[PET-OMAD-S (machine-learned potential)] hexagonal-diamond germanium, under 1.5 GPa: bulk modulus = 75 GPa [experiment: Ge (Fd-3m) at ambient pressure: bulk modulus = 77 GPa (experimental reference value)]
[PBE] cubic Fe₃Ge (Pm-3m): density = 8.29 g/cm³, energy above competing phases = 5 meV/atom, cohesive energy = 4.71 eV/atom, states at Fermi level = 0.71 per eV per atom
[PBE] tetragonal SnPbTe₂ (P4/mmm): transverse speed of sound in a polycrystal = 1.907 km/s, elastic Debye temperature = 194.1 K [experiment: Pb0.50Sn0.50Te (alloy, NaCl structure, Fm-3m): Debye temperature = 181.7 K (from elastic constants, from room-temperature elastic constants)]
[r2SCAN] tetragonal Er₅Pt₃ (I4/mcm): density = 12.98 g/cm³, energy above competing phases = 89 meV/atom, states at Fermi level = 0.71 per eV per atom
[r2SCAN] PbHgF6 (R-3): volume = 16.0 Å³ per atom
[SevenNet-l3i5 (machine-learned potential)] tetragonal Hf₂AlNbN₄ (I-4m2) (remark: without LO-TO splitting): highest zone-center phonon frequency = 554 cm⁻¹
[r²SCAN with independent particles and HSE06's gap, at 589 nm] hexagonal yttrium monoaluminate (P6₃/mmc): refractive index at 589 nm = 1.86 [experiment: YAlO3 (Pnma): refractive index = 1.97 (mean index)]
[r2SCAN] trigonal Ti₃V₂Fe₄Sn₃ (P-3m1) (remark: the magnetic order is undecided): net magnetic moment = 0.00 μB per atom